At the GGA-PBEsol level, Al3Ga3AsP5 [Cm] shows a unit-cell volume (Z = 2) of 496.6 Å³ and a volume per atom of 20.69 Å³. At the r2SCAN+rVV10 level, Ge7IrTe16 [I-4] shows a unit-cell volume of 1547 Å³ and a number of atoms in the cell of 48.